compound; symmetry; system; functional; result
NbSe₀.₅S₁.₅; P6₃/mmc; random solid solution; r2SCAN+rVV10; "mixing energy 1.7 meV/atom; interaction parameter 0.013 eV per shared site; net spin moment 0.26 μB/atom; density 4.91 g/cm³; volume above Vegard's law 0.6 %"
Ga₂TeS₂; Cc; -; r2SCAN+rVV10; "electron density of states mass 0.59 m_e; effective density of conduction states at 300 K 1.1e+19 per cm³; distance to the next conduction band 0.00 eV; hole mass 0.95 m_e; hole density of states mass 1.5 m_e; effective density of valence states at 300 K 4.5e+19 per cm³"
C₈H₆N₂O; P2₁/c; -; HSE06; theoretical band gap 4.0 eV
NpHgSr₂S₅; Cmc2₁; -; r2SCAN+rVV10; "electron density of states mass 6.5 m_e; effective density of conduction states at 300 K 4.2e+20 per cm³; distance to the next conduction band of its spin 0.00 eV; distance to the conduction bottom of the other spin 0.77 eV; hole mass 0.88 m_e; hole density of states mass 0.64 m_e"
Cs2ZnH4; I4/mmm; -; WC; formation energy -0.3 eV/atom
Cu2CdSnSe3S; Cm; -; r2SCAN; energy of the cheapest swap of two unlike atoms 0.19 eV
BaZnAlF7; P21/c; -; r2SCAN; "gap slope with pressure 49.1 meV/GPa; theoretical gap slope with log volume -3.39 eV; theoretical least direct gap slope with log volume -3.37 eV; hydrostatic bulk modulus 69.0 GPa"
Cr₂MnO₈; P3̄; -; r2SCAN+rVV10; barrier to sliding 8.20 meV/Å²
UKRbO₄; I4mm; -; r2SCAN; "energy above hull 4 meV/atom; cohesive energy 5.48 eV/atom; density 5.50 g/cm³; formation energy with spin-orbit coupling -2.875 eV/atom"
half-Heusler RhScTe; -; p-type transport; HSE06+SOC; "Seebeck coefficient at 300 K (doping 1e+18 per cm³) 393 μV/K; Seebeck coefficient at 300 K (doping 1e+19 per cm³) 206 μV/K; Seebeck coefficient at 300 K (doping 1e+20 per cm³) 74 μV/K; Seebeck coefficient at 300 K (doping 1e+21 per cm³) 29 μV/K"
C₈H₁₂Cl₂N₄Zn; P1̄; -; r2SCAN+rVV10 shifted to the HSE06 gap; "refractive index at 589 nm (at 35° from a) 1.61; refractive index at 589 nm (at 28° from b) 1.81; refractive index at 589 nm (at 40° from c) 1.89"
Ba4SbBr5; C2/m; -; SevenNet-l3i5 (machine-learned potential); bulk modulus 15 GPa
VCuS₃; Pnma; -; r2SCAN; "field gradient Vzz (Cu) -4.07 ×10²¹ V/m²; field gradient's asymmetry (Cu) 0.74; quadrupole coupling size (Cu) 21.6 MHz; highest NQR line (Cu) 11.8 MHz; field gradient Vzz (V) -4.57 ×10²¹ V/m²; field gradient's asymmetry (V) 0.10"
NpBa₄Se₆; R3̄c; -; r2SCAN+rVV10; "mean Bader charge (Ba) 1.46 e; mean Bader charge (Np) 1.84 e; mean Bader charge (Se) -1.28 e"
RuTi₃; Immm; +2% biaxial (001) strain at constant perpendicular cell length; LDA; "density of states within about 0.2 eV of the Fermi level 1.186 states/eV per atom; mean Fermi velocity 2.473 10⁵ m/s"
C12H7CuN6O2; P21; -; r2SCAN+rVV10; "electron mass (along a) 4.3 m_e; electron mass (normal to the ab plane) 37 m_e"